DFT results

trigonal Cl<sub>6</sub>Cs<sub>2</sub>Pu (No. 164), +2.4% biaxial strain in the (11-20) plane by PBEsol → lowest optical phonon at the zone centre (negative if imaginary) 31.79 cm⁻¹
trigonal AlMn<sub>8</sub>Ti<sub>3</sub> (No. 156) by MACE-MPA-0 (machine-learned potential) → lowest optical phonon at the zone centre (negative if imaginary) 93.32 cm⁻¹
rhombohedral As<sub>2</sub>SSe<sub>2</sub> (No. 166) by LDA → lowest optical phonon at the zone centre (negative if imaginary) 65.95 cm⁻¹
tetragonal Al<sub>2</sub>As<sub>3</sub>Ga<sub>4</sub>P<sub>3</sub> (No. 115), +4.5% uniaxial strain along [100] by r2SCAN+D4 → lowest optical phonon at the zone centre (negative if imaginary) 62.28 cm⁻¹
SnSb2O6 (C2/c) by r2SCAN (remark: doubtful: differences from other cells or methods may come from unequal k-meshes, smearings or other settings) → lowest optical phonon at the zone centre (negative if imaginary) 66.23 cm⁻¹
orthorhombic InNaSeTe (No. 24) by SevenNet-0 (machine-learned potential) (remark: doubtful: it relaxed to a cell whose proportions differ from the given one's by over 8%) → lowest optical phonon at the zone centre (negative if imaginary) 40.60 cm⁻¹
trigonal AsTe<sub>2</sub>Y<sub>3</sub> (No. 164) by HSE06 → lowest optical phonon at the zone centre (negative if imaginary) 83.39 cm⁻¹
rhombohedral Ge<sub>3</sub>Si<sub>6</sub>Sn (No. 160), -1.2% biaxial strain in the (0001) plane by MACE-MPA-0 (machine-learned potential) → lowest optical phonon at the zone centre (negative if imaginary) 48.22 cm⁻¹
tetragonal O<sub>4</sub>PbSr<sub>2</sub> (No. 139), on the lattice of Sr2GeO4 by PBEsol → lowest optical phonon at the zone centre (negative if imaginary) -109.5 cm⁻¹, mean electronic relative permittivity 4.348, long-wavelength refractive index (mean over directions) 2.085, birefringence (extraordinary less ordinary index) 0.034
ScLaZnIn (F-43m) by MACE-MPA-0 (machine-learned potential) → lowest optical phonon at the zone centre (negative if imaginary) 86.02 cm⁻¹
orthorhombic CuSi (No. 71) by HSEsol → lowest optical phonon at the zone centre (negative if imaginary) 79.56 cm⁻¹
monoclinic Ba<sub>2</sub>O<sub>6</sub>PbSn (No. 12), -2% uniaxial strain along [100] by MACE-MPA-0 (machine-learned potential) → lowest optical phonon at the zone centre (negative if imaginary) 33.68 cm⁻¹
tetragonal Pd<sub>2</sub>PtZn (No. 123) by PBEsol → lowest optical phonon at the zone centre (negative if imaginary) 126.0 cm⁻¹, resistivity from phonons at 300 K (in the basal plane) 12.99 μΩ cm, resistivity from phonons at 300 K (along c) 11.98 μΩ cm, electron-phonon coupling constant λ 0.419, electrons' mean free path at 300 K 6.603 nm
monoclinic BeSeTe<sub>3</sub>Zn<sub>3</sub> (No. 8) by r2SCAN → lowest optical phonon at the zone centre (negative if imaginary) 44.97 cm⁻¹, mean electronic relative permittivity 7.189, long-wavelength refractive index (mean over directions) 2.681
trigonal BeCaHSb (No. 156) by AM05 → lowest optical phonon at the zone centre (negative if imaginary) 156.5 cm⁻¹, mean electronic relative permittivity 10.73, long-wavelength refractive index (mean over directions) 3.275, birefringence (extraordinary less ordinary index) -0.323
orthorhombic BGa<sub>3</sub>P<sub>3</sub>Sb (No. 38) by r2SCAN → lowest optical phonon at the zone centre (negative if imaginary) 81.18 cm⁻¹, mean lattice thermal conductivity at 300 K 43.74 W/(m K), mean lattice thermal conductivity at 300 K with a single isotope of each element 45.69 W/(m K)
orthorhombic HfIn<sub>3</sub>Nb<sub>2</sub>Ti<sub>6</sub> (No. 65) by r2SCAN → lowest optical phonon at the zone centre (negative if imaginary) 34.58 cm⁻¹
trigonal BeCdSeTe (No. 156) by PET-OMat-S (machine-learned potential) → lowest optical phonon at the zone centre (negative if imaginary) 23.62 cm⁻¹
monoclinic O<sub>2</sub>Sr (No. 15), -2.25% biaxial strain in the (001) plane by PBEsol → lowest optical phonon at the zone centre (negative if imaginary) 106.9 cm⁻¹
rhombohedral BiCsS<sub>2</sub> (No. 160) by PBEsol → lowest optical phonon at the zone centre (negative if imaginary) 43.59 cm⁻¹, mean electronic relative permittivity 7.900, long-wavelength refractive index (mean over directions) 2.811
orthorhombic Ba<sub>4</sub>GeO<sub>8</sub>Si (No. 31) by rigid-ion Morse (force field) → lowest optical phonon at the zone centre (negative if imaginary) -68.70 cm⁻¹
orthorhombic MoW<sub>3</sub> (No. 71), +2% biaxial strain in the (010) plane by PET-OMat-S (machine-learned potential) → lowest optical phonon at the zone centre (negative if imaginary) 108.3 cm⁻¹
Au4Cu (I4/mmm) by EAM (force field) → lowest optical phonon at the zone centre (negative if imaginary) 51.62 cm⁻¹
AlB4P3As2 (R3m), at 3 GPa by SG4 → lowest optical phonon at the zone centre (negative if imaginary) 75.87 cm⁻¹